Formula & Symmetry & Method & Remark & Result \\
\hline
niobium selenide NbSe & #129 & SevenNet-0 (machine-learned potential) & doubtful: it relaxed to a cell whose proportions differ from the given one's by over 8% & unit cell volume 86.04 Å³; number of atoms in the cell 4 \\
Hf-Ti-Ru compound Hf$_{2}$TiRu & #123 & DFT (r2SCAN) & - & unit-cell volume (Z = 1) 73.08 Å³ \\
SrBiO2I & Cmcm & r²SCAN+D4 & - & unit cell volume 459.2 Å³; number of formula units Z 4 \\
WMoIr3Al7 & P312 & DFT (PBE) & - & cell volume V (12 atoms) 179.4 Å³ \\
AgHg$_{2}$SbF$_{6}$ & #162 & r²SCAN+rVV10 & - & conventional cell volume 156.0 Å³; number of formula units Z 1 \\
Sr$_{3}$LaAl$_{2}$Ta$_{2}$O$_{12}$ & #115 & DFT (r2SCAN) & - & volume of the conventional unit cell 237.6 Å³; number of atoms in the cell 20; volume per atom 11.88 Å³ \\
Cd3Se2Te & P63mc & DFT (PBEsol) & - & cell volume (12 atoms) 362.7 Å³ \\
indium selenide In$_{2}$Se & #164 & PET-MAD-S 1.6 (machine-learned potential) & - & unit cell volume 84.02 Å³; number of atoms in the cell 3 \\
CaSnN₂ & I-42d & PET-OMat-S (machine-learned potential) & doubtful: it relaxed to a cell whose proportions differ from the given one's by over 8% & volume of the conventional unit cell (Z = 4) 265.6 Å³ \\
tantalum telluride TaTe & #187 & r²SCAN+rVV10 & - & conventional cell volume 42.30 Å³; number of atoms in the cell 2 \\
cadmium zinc telluride CdZnTe$_{2}$ & #12 & DFT (r2SCAN) & - & unit cell volume 213.5 Å³; number of formula units Z 2; volume per atom 26.69 Å³ \\
Hf2CoCuGe2 & P3m1 & MACE-MPA-0 (machine-learned potential) & - & unit-cell volume 95.71 Å³; number of atoms in the cell 6 \\